Computed values

antiferroelectric potassium cyanide
functional: PET-MAD-S 1.6+D3(BJ) (machine-learned potential)
cell volume V: 133.7 Å³
number of atoms in the cell: 6
volume per atom: 22.29 Å³

Pd$_{20}$Ag$_{3}$Au (#139)
functional: PET-OMat-S (machine-learned potential)
cell volume V (Z = 2): 753.7 Å³

alpha-lithium aluminium oxide
functional: PET-MAD-S 1.6 (machine-learned potential)
cell volume V (hexagonal axes): 95.41 Å³
number of atoms in the cell: 12

HfIrCuAl (F-43m)
functional: HSE06
cell volume V: 245.8 Å³
number of atoms in the cell: 16